Simulation summary

compound & symmetry & method & result \\
\hline
RhIrTa6 & Pm-3, No. 200 & r2SCAN & unit cell volume (Z = 1) 135.7 Å³ \\
GaSeI & C2/m & r2SCAN+D3(BJ) & unit-cell volume 382.8 Å³; number of atoms in the cell 12; volume per atom 31.90 Å³ \\
Pt2Co & P-3m1, No. 164 & r2SCAN & volume of the conventional unit cell (3 atoms) 42.48 Å³; volume per atom 14.16 Å³ \\
cubic MoBaO3 & - & r2SCAN & unit cell volume (5 atoms) 66.65 Å³ \\
NiPd2TiSi4 & Pm, No. 6 & MACE-MPA-0 (machine-learned potential) & unit cell volume (Z = 2) 229.2 Å³; volume per atom 14.32 Å³ \\
CsGeI3 & P212121, No. 19 & r2SCAN & unit-cell volume 883.4 Å³; number of formula units Z 4 \\
In3CuP2Se2 & P-4m2, No. 115 & PBEsol & unit cell volume (8 atoms) 198.0 Å³ \\
ReTiBa2O6 & Fm-3m, No. 225 & HSE06 & unit-cell volume 514.0 Å³; number of atoms in the cell 40 \\
zinc-blende InAs & F-43m & PBE & cell volume V (Z = 4) 237.2 Å³ \\
Rb2Tl2V2O7 & P-3m1 & r2SCAN+U & volume of the unit cell (Z = 1) 246.3 Å³ \\
NbNa2RbO4 & I-42m, No. 121 & r2SCAN & unit cell volume (16 atoms) 268.1 Å³ \\
Ga7NP3Bi3 & R3m, No. 160 & r2SCAN & unit cell volume (hexagonal axes, Z = 3) 989.5 Å³; volume per atom 23.56 Å³ \\
VRuAgAu & Pmmm & PET-OMat-S (machine-learned potential) & unit cell volume (4 atoms) 62.35 Å³ \\
BiBr3 & P63/m, No. 176 & HSE06+D3 & volume of the unit cell 237.4 Å³; number of atoms in the cell 8 \\
PtNb4C2 & Cmcm, No. 63 & r2SCAN & cell volume 397.9 Å³; number of formula units Z 4; volume per atom 14.21 Å³ \\
Pb2Cd2SeTe3 & P3m1, No. 156 & PBEsol & cell volume V 302.2 Å³; number of atoms in the cell 8 \\
Hf2YKO6 & P4/mmm, No. 123 & r2SCAN & conventional cell volume (Z = 1) 133.5 Å³ \\
AuCaBa2 & R3m, No. 160 & PET-MAD-S 1.6 (machine-learned potential) & conventional cell volume (hexagonal axes) 567.3 Å³; number of atoms in the cell 12; volume per atom 47.28 Å³ \\
CePO4 & I41/a, No. 88 & r2SCAN+U & unit cell volume (Z = 4) 291.1 Å³ \\
K2PBr5 & C2, No. 5 & r2SCAN & volume of the conventional unit cell (16 atoms) 645.5 Å³; volume per atom 40.34 Å³ \\
GeSnO3 & Pm-3m, No. 221 & SevenNet-l3i5 (machine-learned potential) & unit-cell volume (Z = 1) 65.63 Å³ \\
MgLu2S4 thiospinel & - & r2SCAN & unit cell volume (56 atoms) 1313 Å³ \\
BiLi2NaBr6 & R-3, No. 148 & HSE06 & cell volume V (hexagonal axes, 30 atoms) 898.0 Å³ \\
NbMo2Rh & Ama2 & r2SCAN & volume of the unit cell 253.0 Å³; number of formula units Z 4 \\